Computed values

According to r2SCAN with HSE06 band edges, Cu on the Mg site (CuMg) in Cu$_{2}$MgO$_{4}$ [No. 88] has a structural relaxation energy after a defect of charge 0 captures a hole of 0.16 eV, an average phonon energy for hole capture in charge state 0 of 43 meV, a lower-bound estimate of the Huang–Rhys parameter S for hole trapping in charge state 0 of 3.8 and an emission FWHM at room temperature for hole capture in charge state 0 of 0.24 eV.